Simulation summary

BaSF (space group C2/m) by r²SCAN => unit-cell volume (Z = 4) 273.7 Å³